Computed values

Compound; Space group; Theory; Result
magnesium arsenate (Mg3(AsO4)2); R-3m, #166; DFT (r2SCAN); "shear modulus G 81 GPa; modulus of elasticity in tension 202 GPa"
intermetallic WFeSn; F-43m, #216; DFT (r2SCAN); "shear modulus G 84 GPa; modulus of elasticity in tension 223 GPa"
SrLa3Au4; P4/mmm; DFT (r2SCAN); "shear modulus G 21.6 GPa; modulus of elasticity in tension 58.4 GPa; Poisson's ratio σ 0.35; density 9.94 g/cc; bulk modulus under hydrostatic loading 65.1 GPa; A_U 0.02"
ordered Ga0.1875Al0.8125; Amm2, #38; DFT (r2SCAN); "shear modulus G 27.7 GPa; modulus of elasticity in tension 75.1 GPa; Poisson's ratio σ 0.35; density 3.61 g/cc; bulk modulus under hydrostatic loading 85.6 GPa; A_U 0.21"
intermetallic TiFe5Al4; P4/mmm, #123; DFT (r2SCAN); "shear modulus G 97.5 GPa; modulus of elasticity in tension 237 GPa; Poisson's ratio σ 0.22; density 5.83 g/cc; bulk modulus under hydrostatic loading 138 GPa; A_U 0.28"
Lu4FeCo3C4; Pmmm; DFT (PBEsol); "shear modulus G 72 GPa; modulus of elasticity in tension 186 GPa"
Rh3Se4 (rhodium selenide); P-1, #2; DFT (r2SCAN); "shear modulus G 43.7 GPa; modulus of elasticity in tension 116 GPa; Poisson's ratio σ 0.32; density 8.00 g/cc; bulk modulus under hydrostatic loading 105 GPa; A_U 1.1"
GaHfMoO6 (gallium hafnium molybdenum oxide); P42nm, #102; r²SCAN+U; "shear modulus G 107 GPa; modulus of elasticity in tension 278 GPa; Poisson's ratio σ 0.30; density 7.23 g/cc; bulk modulus under hydrostatic loading 229 GPa; A_U 0.97"
dolomite-type SrSn(BO3)2; -; DFT (r2SCAN); "shear modulus G 53 GPa; modulus of elasticity in tension 138 GPa"
NiCoCr4S8 (nickel cobalt chromium sulfide); F-43m, #216; DFT (r2SCAN); "shear modulus G 40.8 GPa; modulus of elasticity in tension 106 GPa; Poisson's ratio σ 0.30; density 4.00 g/cc; bulk modulus under hydrostatic loading 90.7 GPa; A_U 0.25"
LiBa2Si3 (lithium barium silicide); Fddd, #70; DFT (r2SCAN); "shear modulus G 31.9 GPa; modulus of elasticity in tension 76.4 GPa; Poisson's ratio σ 0.20; density 3.74 g/cc; bulk modulus under hydrostatic loading 41.9 GPa; A_U 0.10"
intermetallic Ti3VRh2; Cmmm, #65; DFT (r2SCAN); "shear modulus G 76.3 GPa; modulus of elasticity in tension 201 GPa; Poisson's ratio σ 0.31; density 7.54 g/cc; bulk modulus under hydrostatic loading 180 GPa; A_U 0.19"
intermetallic Ni3Ga2Al2; I4/mmm, #139; DFT (r2SCAN); "shear modulus G 45 GPa; modulus of elasticity in tension 122 GPa"
hexaiododisilane (SiI3); R-3, #148; r²SCAN+rVV10; "shear modulus G 5.8 GPa; modulus of elasticity in tension 14.3 GPa; Poisson's ratio σ 0.23; density 4.15 g/cc; bulk modulus under hydrostatic loading 8.8 GPa; A_U 0.67"
Ba2Co5Ge4 (barium cobalt germanide); C2/m, #12; DFT (r2SCAN); "shear modulus G 37.7 GPa; modulus of elasticity in tension 94.6 GPa; Poisson's ratio σ 0.26; density 6.68 g/cc; bulk modulus under hydrostatic loading 64.2 GPa; A_U 1.1"
intermetallic Mg5Zn4Al4; I4/m, #87; DFT (r2SCAN); "shear modulus G 23.9 GPa; modulus of elasticity in tension 63.5 GPa; Poisson's ratio σ 0.33; density 3.47 g/cc; bulk modulus under hydrostatic loading 61.4 GPa; A_U 0.73"